Crystal	Symmetry	System	Functional	Remark	Result
YScIrAg	F-43m	-	r²SCAN	-	Y-4d N(E<sub>F</sub>) per eV per Y atom 0.57; Sc-3d N(E<sub>F</sub>) per eV per Sc atom 0.60; Ir-5d N(E<sub>F</sub>) per eV per Ir atom 0.37; Ag-4d N(E<sub>F</sub>) per eV per Ag atom 0.070
Mn2Co2Al3	I4/mmm	-	r²SCAN	-	E<sub>f</sub> -0.4 eV per atom
TiTa<sub>2</sub>Pt	Ama2	-	r²SCAN	-	energy width ΔE of the hyperbolic window 0.00 eV; interband ε<sub>2</sub> averaged over 800–2500 nm 54
CdGaON	Pca2<sub>1</sub>	-	r²SCAN	-	elastic modulus c<sub>44</sub> 44.6 GPa; elastic modulus c<sub>55</sub> 55.3 GPa; elastic modulus c<sub>66</sub> 42.8 GPa
beta-gallia	-	complex formed by a C-on-O substitution and a Ti-on-Ga substitution	PBE0	the host may rearrange around C_O–Ti_Ga(+5); C_O–Ti_Ga(+5) may not be converged	complex binding energy (C<sub>O</sub><sup>4+</sup> + Ti<sub>Ga</sub><sup>+</sup> → (C<sub>O</sub>-Ti<sub>Ga</sub>)<sup>5+</sup>, > 0 is attractive) -1.75 eV
(100) ScHfGe<sub>2</sub> surface	Amm2	outermost layer HfGe, subsurface ScGe	r²SCAN	-	work function Φ 3.7 eV
Mg<sub>2</sub>NbAg<sub>3</sub>	P4/mmm	-	PBEsol	-	computed band gap 0.0 eV
hafnium molybdate	P-31c	-	r²SCAN+rVV10 shifted to the HSE06 gap	-	ordinary refractive index at 589 nm 2.07; n<sub>c</sub>(589 nm) 2.13
PtSbS	P2<sub>1</sub>3	compare: mixture	LDA against the same mixture relaxed again	-	LDA decomposition energy (compound minus competing-phase mixture) 16 meV per atom
C<sub>18</sub>H<sub>10</sub>F<sub>2</sub>N<sub>2</sub>O<sub>4</sub>	P2<sub>1</sub>/c	pressure: 2 GPa	rVV10	doubtful	b 3.489 Å; shortest F–neighbor distance in the first coordination shell 1.374 Å; distance from fluorine to the furthest atom in its first coordination sphere 1.374 Å
RbAuSe	Cmcm	Au vacancy, in the growth that favours it most	r²SCAN+rVV10 with HSE06 band edges	-	E<sub>f</sub>(q = +1, E<sub>F</sub> = E<sub>VBM</sub>) 0.62 eV; E<sub>f</sub>(q = 0, E<sub>F</sub> = E<sub>VBM</sub>) 0.87 eV; E<sub>f</sub>(q = -1, E<sub>F</sub> = E<sub>VBM</sub>) 1.48 eV
Na<sub>5</sub>BiO<sub>5</sub>	C2/m	keeping the Ag<sub>5</sub>BiO<sub>5</sub> lattice	HSE06	-	computed minimum vertical band gap 2.375 eV
F-43m ZnS(110) on R-3m Bi2GeTe4(0001)	-	-	r²SCAN+rVV10	-	work of separation 0.261 J m⁻²; shortest film–substrate distance 3.26 Å; interface dipole potential 0.294 eV
Lu3Ga5O12	Ia-3d	interstitial Mg	r²SCAN, against HSE06's band edges	-	depth of the deepest CTL from the closest band edge 1.13 eV
F-43m InSb(111)A/P6<sub>3</sub>22 BaAl<sub>2</sub>O<sub>4</sub>(0001) stack	-	-	r²SCAN+rVV10	-	work of separation 0.87 J m⁻²; shortest film–substrate distance 2.21 Å; interface dipole potential 2.10 eV
V(SO<sub>4</sub>)F<sub>3</sub>	Pbcn	-	r²SCAN+rVV10	-	effective mass of holes in the b direction 4.1 m_e; hole mass parallel to the c-axis 5.6 m_e
EuBi(PO<sub>4</sub>)<sub>2</sub>	I-4m2	-	r²SCAN	-	average electron effective mass 35.00 m_e
GaSb	P42/mnm	-	HSE06	-	V/N 31 A^3/atom
Ti<sub>3</sub>Ir<sub>2</sub>Pt	P4/mmm	+1.2% (001) biaxial strain	mBEEF	doubtful	elastic strain energy 4.651 meV per atom
Fe<sub>6</sub>CoPd<sub>12</sub>	R-3	-	r²SCAN	-	iron 3d occupation number per atom 6.5; band center ε_3d − E<sub>F</sub> of occupied Fe states -3.50 eV; cobalt 3d occupation number per atom 7.6; band center ε_3d − E<sub>F</sub> of occupied Co states -2.74 eV; palladium 4d occupation number per atom 9.3; band center ε_4d − E<sub>F</sub> of occupied Pd states -3.18 eV
Pd4Ni	-	(001) film, about 9 Å thick ({100} on the underlying cubic axes), with Li for the outermost Pd	r²SCAN	-	magnetization M 0.2 μ_B/atom
Sr<sub>3</sub>Al<sub>2</sub>As<sub>4</sub>	C2/c	-	HSE06	-	computed minimum direct band gap 1.78 eV; computed band gap including spin-orbit coupling 1.75 eV
Ta<sub>2</sub>Nb<sub>2</sub>CrC<sub>5</sub>	R-3m	Ti-on-Ta substitution, sublattice concentration 1/8	r²SCAN+rVV10	-	D(E) averaged from about 0.4 eV below to about 0.4 eV above E<sub>F</sub> 0.290 states/eV per atom; spin polarisation in the vicinity of the Fermi level 1.87 %; net magnetic moment of the simulation cell (spin only) 8.966 μB; maximum local spin moment 2.263 μB
MgV4O10	P-1	-	r²SCAN+U	-	bulk modulus B<sub>0</sub> 52 GPa
Mg<sub>5</sub>Rh<sub>6</sub>Bi	Cmmm	-	r²SCAN	-	computed band gap including spin-orbit coupling 0.00 eV
magnesium ditantalate	Pbcn	evaluated at temperature T = 300 K	r²SCAN	-	grain-interior phonon thermal conductivity parallel to a at 100 nm grain size 3.1 W m⁻¹ K⁻¹; lattice thermal conductivity along the b axis within a single 100 nm grain 3.7 W m⁻¹ K⁻¹; intragranular κ<sub>lat</sub> along the c axis (grain size 100 nm) 6.0 W m⁻¹ K⁻¹
Mo<sub>3</sub>Pd<sub>4</sub>	R-3	-	r²SCAN	-	density ρ 11.18 g/cc; energy relative to competing phases 106 meV per atom; cohesive energy per atom 4.72 eV per atom; density of states at the Fermi level 1.04 per eV per atom
amorphous HfSiO<sub>4</sub>	-	C-on-Si substitution	HSE06	this method missed its lab check; a learned potential made the glass	standard deviation over sites of the vertical charge transition level above the VBM, charge -2 to -1 0.61 eV
Hf<sub>3</sub>Pd<sub>4</sub>Bi<sub>4</sub>	I-42m	-	HSE06	-	computed band gap 0.3 eV
pyrochlore scandium pyrosilicate	Fd-3m	-	SevenNet-l3i5 (machine-learned potential)	-	E<sub>f</sub> -3.1 eV per atom
TmScIn<sub>2</sub>Te<sub>4</sub>	P2/m	-	r²SCAN+rVV10	-	V/N 31 A^3/atom
SrMg<sub>2</sub>FeH<sub>8</sub>	P-3m1	-	HSE06	-	computed band gap 3.9 eV